Computed values

We ran DFT-r2SCAN on MnFe₂B₄ [Immm] and found that its states at the Fermi level is 0.26 per eV per atom.

When Rb₂InGe₄As₇ [Cm] is calculated with DFT-HSE06, the calculated least direct gap is 0.09 eV.

We ran r2SCAN+rVV10 on Cs2GeI2Br2 [I4/mmm] and found that its volume is 40.9 Å³/atom.

We ran DFT-PBEsol on ordered Al₀.₅In₀.₅P₀.₂₅As₀.₂₅Sb₀.₅ [Fmm2] and found that its volume is 27.7 Å³/atom.

We ran DFT-r2SCAN on Rb₂Cr₂O₇ [P1̄] and found that its calculated band gap is 2.98 eV.

We ran DFT-r2SCAN on Sr₂CeBiO₆ [P2₁/c] and found that its nearest neighbours (Bi–O) is 2.23 Å, its nearest neighbours (Ce–O) is 2.24 Å and its nearest neighbours (Sr–O) is 2.51 Å.

When InGa3P3As [R3m] (-0.5% biaxial strain in the (0001) plane) is calculated with DFT-HSE06, the lattice constant a is 3.950 Å, the lattice constant c is 39.30 Å, the density is 4.615 g/cm³, the mean distance to the nearest neighbour is 2.408 Å, the shortest distance from Ga to its first shell of neighbours is 2.370 Å and the longest distance from Ga to its first shell of neighbours is 2.441 Å.

We ran PBEsol with spin–orbit coupling on Hf₆CoBi₂ [P6̄2m] and found that its phonon-limited resistivity at 300 K is 68.0 μΩ cm.

When Ba₃NbAs₃O [Pnma] is calculated with r2SCAN+rVV10, the electrons per atom (filled shells, Ba 5p) is 6.0, the band centre from the valence band top (filled shells, Ba 5p) is -12.86 eV, the electrons per atom (filled shells, Nb 4d) is 3.7, the band centre from the valence band top (filled shells, Nb 4d) is -2.55 eV, the electrons per atom (filled shells, As 4s) is 1.7 and the band centre from the valence band top (filled shells, As 4s) is -9.33 eV.

When SrB₂S₄(120) [P2₁/c] (terminated by 2 S, with SrS beneath, from the bulk band edges) is calculated with DFT-HSE06, the surface electron affinity is 2.19 eV.

We ran r2SCAN with HSE06 band edges on Ir₃Al deposited on a-Al₂O₃ (remark: a learned potential made the glass; doubtful) and found that its hole barrier is 3.856 eV.

We ran r2SCAN+rVV10 on the (101) surface of C6H6CdN10O2S [P-1] (ending in 2 O (out of C2H2O2N) over S (out of NS), N (out of NS), N, HN2, C2H2N (out of C2H2O2N) and CHN) and found that its surface energy is 0.22 J/m2.